Simulation summary

## RuIn₂ [I4/mcm, #140], lattice parameters set to RuSn₂ values
PBEsol results
B0: 56 GPa

## YNb₂Ga₂ [I4/mmm, #139]
r2SCAN results
B0: 115 GPa

## Ca₂PtPdPb₄ [Amm2, #38]
PET-MAD-S 1.6 (machine-learned potential) results
remark: doubtful: it relaxed to a cell whose proportions differ from the given one's by over 8%
B0: 56 GPa

## rhombohedral perovskite mercury titanate [R3̄c, #167]
r2SCAN results
B0: 205 GPa

## CaMgZnGa₂ [I4̄m2, #119]
r2SCAN results
B0: 55 GPa

## Sc₂Pt₂Ga₃Si [Cm, #8]
r2SCAN results
B0: 138 GPa

## hafnium diarsenide [P4/nmm, #129]
PBEsol results
B0: 125 GPa